Computed values

[r2SCAN+rVV10] Si3As2S3 (P42/mnm): unit cell volume = 1917 Å³, number of formula units Z = 8
[MACE-MPA-0 (machine-learned potential)] HfZr3SnO10 (hafnium zirconium tin oxide) (R3m): unit cell volume (hexagonal axes, 45 atoms) = 507.2 Å³, volume per atom = 11.27 Å³
[r2SCAN] intermetallic LaIr2Sn2 (P4/nmm): unit cell volume = 219.1 Å³, number of formula units Z = 2
[LAK] HfGeN2 (P4/mmm): unit cell volume (Z = 1) = 48.12 Å³, volume per atom = 12.03 Å³
[GFN1-xTB (tight binding)] Pd (Fm-3m): unit cell volume (4 atoms) = 63.32 Å³, volume per atom = 15.83 Å³
[r2SCAN] intermetallic Ti7Bi2 (P-62m): unit cell volume = 174.2 Å³, number of atoms in the cell = 9, volume per atom = 19.36 Å³
[r2SCAN+U+rVV10] MgMnTi2O6 (magnesium manganese titanium oxide) (R3): unit cell volume (hexagonal axes) = 314.7 Å³, number of atoms in the cell = 30, volume per atom = 10.49 Å³
[LDA] intermetallic YAg4In (F-43m): unit cell volume (Z = 4) = 447.6 Å³, volume per atom = 18.65 Å³